{"compound": "CsNa(BH4)2", "space_group": "#166", "method": "DFT-r2SCAN", "electron mass (in the ab plane) [m_e]": 0.86, "electron mass (along c) [m_e]": 0.77}
{"compound": "Ca2MgS3", "space_group": "#71", "method": "DFT-r2SCAN", "bulk over shear modulus": 1.48, "longitudinal sound speed [km/s]": 6.92, "transverse sound speed [km/s]": 4.12, "mean sound speed [km/s]": 4.57, "Debye temperature [K]": 490, "minimum lattice thermal conductivity [W/(m K)]": 1.1}
{"compound": "C5H8N4O6", "space_group": "#2", "method": "r2SCAN+rVV10", "gap slope with pressure [meV/GPa]": -55.1, "calculated gap slope with log volume [eV]": 0.93, "calculated least direct gap slope with log volume [eV]": 0.81, "hydrostatic bulk modulus [GPa]": 16.8}
{"compound": "HfPdCuIn", "space_group": "F-43m", "method": "RPA@r2SCAN", "formation energy [eV per atom]": -0.48}
{"compound": "Ta2PdS6", "space_group": "#12", "system": "Zr_Ta, 1 in 6", "method": "vdW-DF-cx", "remark": "doubtful: it includes the strain energy of another functional's geometry", "substitution energy [eV]": -0.90}
{"compound": "CaYCu2Ga4", "space_group": "Amm2", "method": "DFT-r2SCAN", "field gradient Vzz (Ca) [×10²¹ V/m²]": 1.03, "field gradient's asymmetry (Ca)": 0.18, "quadrupole coupling size (Ca) [MHz]": 1.01, "highest NQR line (Ca) [MHz]": 0.216, "field gradient Vzz (Y) [×10²¹ V/m²]": 3.26, "field gradient's asymmetry (Y)": 0.33}
{"compound": "BaMgTe2O7", "space_group": "Ama2", "method": "DFT-r2SCAN", "vibrational free energy (50 K) [meV/atom]": 66, "vibrational free energy (100 K) [meV/atom]": 64, "vibrational free energy (200 K) [meV/atom]": 54, "vibrational free energy (298 K) [meV/atom]": 37, "vibrational free energy (600 K) [meV/atom]": -53, "vibrational free energy (1000 K) [meV/atom]": -227}
{"compound": "Cu4NiSn", "space_group": "C2", "method": "TM", "remark": "doubtful: it includes the strain energy of another functional's geometry", "formation energy [eV per atom]": -0.04}
{"compound": "Ni3Cu3Ga2", "space_group": "#47", "method": "DFT-PBEsol", "bulk modulus [GPa]": 182}
{"compound": "HfI4", "space_group": "#15", "system": "V_I, site 8f at 0.05 0.37 0.12, in the growth that favours it most", "method": "r2SCAN+rVV10 with HSE06 band edges", "formation energy with Fermi level at valence band top (charge +1) [eV]": -0.65, "formation energy with Fermi level at valence band top (charge 0) [eV]": 1.24, "formation energy with Fermi level at valence band top (charge -1) [eV]": 3.85}
{"compound": "Ag3PS4", "space_group": "#31", "method": "DFT-r2SCAN", "bulk modulus [GPa]": 43}
{"compound": "YI3", "space_group": "#148", "method": "r2SCAN+rVV10", "exfoliation energy [meV/Å²]": 11.3, "exfoliation energy [meV/atom]": 69, "layer ionisation energy [eV]": 6.84}
{"compound": "Na2Ba3(CN2)4", "space_group": "#14", "method": "DFT-r2SCAN", "energy above hull [meV/atom]": 0.0, "cohesive energy [eV/atom]": 5.39, "density [g/cm³]": 3.89}
{"compound": "Y10RuCd3", "space_group": "P63/mmc", "system": "99Ru Mössbauer spectrum", "method": "DFT-r2SCAN", "isomer shift against Ru metal (Ru) [mm/s]": 0.34, "quadrupole coupling (Ru) [mm/s]": 0.88, "field gradient Vzz (Ru) [×10²¹ V/m²]": 11.3, "field gradient's asymmetry (Ru)": 0.00}
{"compound": "Ca3CdO4", "space_group": "#166", "method": "DFT-r2SCAN", "magnetic moment [μB per atom]": 0.00}
{"compound": "CuIn0.375B0.625Se2", "space_group": "I-42d", "system": "random alloy", "method": "DFT-r2SCAN", "volume [Å³ per atom]": 19.6}
{"compound": "(10-11) Ho2Zn17 surface", "space_group": "#166", "system": "terminated by a half layer of Zn over 2 Zn", "method": "DFT-r2SCAN", "surface energy [J/m²]": 1.28}
{"compound": "Sr2AgAu3In4", "space_group": "#115", "method": "DFT-r2SCAN", "electrons per atom (filled shells, In 5p)": 2.5, "band centre from the Fermi level (filled shells, In 5p) [eV]": -2.64}
{"compound": "ScFeO3", "space_group": "#99", "method": "r2SCAN+rVV10", "density [g/cm³]": 4.148, "mean distance to the nearest neighbour [Å]": 1.929, "lattice constant a [Å]": 3.518, "lattice constant c [Å]": 4.814, "mean distance from the Sc site to its 4 nearest neighbours [Å]": 2.093}
{"compound": "La2SiO5", "space_group": "C2/c", "method": "DFT-r2SCAN", "highest mode slope [cm-1/GPa]": 9.2, "highest mode Gruneisen parameter": 0.69, "bulk modulus [GPa]": 71}
{"compound": "Ca3ScHf2P6", "space_group": "#12", "method": "DFT-r2SCAN", "unscreened plasma energy of free electrons [eV]": 2.74, "least unscreened plasma energy over polarisations [eV]": 2.10, "lowest plasmon [eV]": 16.97, "sunlight absorbed by an opaque piece [%]": 61, "daylight through a 10 nm film [%]": 36, "width of hyperbolic range [eV]": 0.00}
{"compound": "Fe(110)/CaMoO4(001) stack", "method": "r2SCAN+rVV10 with HSE06 band edges", "electron barrier [eV]": 0.622}
{"compound": "Ba2SrPt2", "space_group": "C2/m", "method": "DFT-r2SCAN", "states at the Fermi level per eV per atom of its element (Ba 5d)": 0.42, "states at the Fermi level per eV per atom of its element (Sr 4d)": 0.37, "states at the Fermi level per eV per atom of its element (Pt 5d)": 0.084}
{"compound": "NiAl(110)/polar orthorhombic hafnia-type HfO2(110) stack", "method": "r2SCAN+rVV10", "remark": "this method failed a lab check: a work of adhesion's change between two substrates", "work of separation [J/m²]": 1.71, "work of adhesion (at most twice the metal's surface energy) [J/m²]": 1.71, "contact angle [degrees]": 98.3}